Computed values

With DFT-r2SCAN, we obtain for Ba3Pt3Ga (C2/m) a states at the Fermi level of 0.40 per eV per atom. Calculations on Mn2Ni9Bi (P4/mmm) with DFT-r2SCAN yield a states at the Fermi level of 0.54 per eV per atom. Calculations on Ba3PdAg2 (Pnma) with DFT-r2SCAN yield a states at the Fermi level of 0.45 per eV per atom. With r2SCAN+rVV10, we obtain for NaCe3Se4 (Pm-3m) a states at the Fermi level of 0.43 per eV per atom. With DFT-r2SCAN, we obtain for Sr8AgZn2 (Cm) a states at the Fermi level of 0.80 per eV per atom. With DFT-r2SCAN, we obtain for NbFe4Si2 (P42/mnm) a states at the Fermi level of 0.72 per eV per atom. Calculations on Ti2RuCu (P4/mmm) with DFT-r2SCAN yield a states at the Fermi level of 0.97 per eV per atom. Calculations on Sr2Ir2GaSn3 (Cm) with DFT-r2SCAN yield a states at the Fermi level of 0.47 per eV per atom.